Simulation summary

According to r2SCAN meta-GGA, YSc2Pd4Al (R-3m) has an energy above the hull (EAH) of 42 meV/atom, a cohesive energy per atom of 4.92 eV atom⁻¹, an electronic density of states at the Fermi level N(E_F) of 0.56 per eV per atom, a Sommerfeld parameter γ from the bare DOS at E_F of 10.48 mJ/(mol K²) and a theoretical density of 7.24 g/cc.